[r²SCAN] Li2ScMgSnSb (space group P3m1): free path beyond which half of the heat is carried at 300 K by the Boltzmann equation in r2SCAN = 21.4 nm, share of the heat-carrying phonons' scattering that is by four-phonon collisions at 300 K by the Boltzmann equation in r2SCAN = 6.8 %, share of the lattice thermal conductivity in r2SCAN at 300 K that is left in grains of 50 nm = 66 %
[r²SCAN+rVV10] AgBi4Te7 (silver bismuth telluride) (space group P-3m1): free path beyond which half of the heat is carried at 300 K by the Boltzmann equation in r2SCAN = 11.4 nm, share of the heat-carrying phonons' scattering that is by four-phonon collisions at 300 K by the Boltzmann equation in r2SCAN = 10.5 %